With r2SCAN+D4, we obtain for rock-salt CrN (space group Fm-3m) a TO phonon at Γ of 390 cm⁻¹. Calculations on rock-salt BaO with MS2 yield a TO phonon at Γ of 62.4 cm⁻¹. Experiment gives it a zone-centre TO phonon of 132 cm⁻¹ (cubic). With r2SCAN+rVV10, we obtain for tetragonal BiOBr (remark: the highest polar mode's) a TO phonon at Γ of 474 cm⁻¹.